Computed values

BeCN₂ (Pbcm) by derived from r²SCAN and from AFQMC on cohesion (with the RPA's size correction) -> AFQMC cohesive energy density 0.618 eV/Å³
GaAlP₂ (P4̄m2) by derived from r²SCAN and from AFQMC on cohesion (with the RPA's size correction) -> AFQMC cohesive energy density 0.198 eV/Å³